Simulation summary

r2SCAN+rVV10 run on Zn2SiTe4 (P-42m) finished: average net Bader charge per Zn atom = 0.60 e, average net Bader charge per Si atom = 0.89 e, average net Bader charge per Te atom = -0.52 e